First-principles data

At the r²SCAN level, trigonal Mg$_3$Ir$_2$H$_3$ (P3m1, trigonal) shows a volume of the unit cell (Z = 1) of 96.08 Å³.

At the MACE-MPA-0 (machine-learned potential) level, HfTiWN3 (I4mm) shows a volume of the unit cell of 129.3 Å³ and a number of formula units Z of 2.

According to r²SCAN+D3(BJ), BaTiS3 (P4mm) has a volume of the unit cell (5 atoms) of 111.1 Å³ and a volume per atom of 22.22 Å³.

According to LDA, monoclinic Cu$_2$CoIrS$_4$ (Pm, monoclinic) has a volume of the unit cell (Z = 1) of 130.8 Å³.

At the r²SCAN+rVV10 level, BiScBr6 (C2) shows a volume of the unit cell of 525.3 Å³, a number of formula units Z of 2 and a volume per atom of 32.83 Å³.

At the r²SCAN+U level, triclinic Na$_2$CeNpCl$_8$ (P$\bar{1}$, triclinic) shows a volume of the unit cell (Z = 1) of 355.7 Å³.

At the r²SCAN level, orthorhombic Cs$_4$Br$_2$IClF$_4$ (Amm2, orthorhombic) shows a volume of the unit cell (24 atoms) of 755.6 Å³.

According to revPBE, orthorhombic YRe$_2$SiC (Cmcm, orthorhombic) has a volume of the unit cell (20 atoms) of 317.8 Å³.

According to SevenNet-0 (machine-learned potential), orthorhombic MnFeSi$_8$ (Cmmm, orthorhombic) has a volume of the unit cell of 279.5 Å³, a number of formula units Z of 2 and a volume per atom of 13.98 Å³.

According to r²SCAN+U, monoclinic PuTiO$_3$Cl (C2/m, monoclinic) has a volume of the unit cell of 381.6 Å³ and a number of atoms in the cell of 24.

At the optB88-vdW level, cubic lutetium polonide (Fm$\bar{3}$m, cubic) shows a volume of the unit cell of 241.5 Å³ and a number of formula units Z of 4.

At the PBEsol level, tetragonal RbAgCdSe$_2$ (I$\bar{4}$m2, tetragonal) shows a volume of the unit cell of 264.4 Å³, a number of formula units Z of 2 and a volume per atom of 26.44 Å³.

According to HSE06, orthorhombic Cu$_2$GeSTe$_2$ (Imm2, orthorhombic) has a volume of the unit cell (Z = 2) of 287.6 Å³.

At the r²SCAN+SOC level, hexagonal HfAu$_2$ (P6/mmm, hexagonal) shows a volume of the unit cell of 54.37 Å³, a number of atoms in the cell of 3 and a volume per atom of 18.12 Å³.

At the PBE+D3(BJ) level, SbTaS4 (P3m1) shows a volume of the unit cell (6 atoms) of 125.1 Å³.

According to r²SCAN, orthorhombic Ca$_2$AgSi$_3$ (Fddd, orthorhombic) has a volume of the unit cell (Z = 16) of 2061 Å³.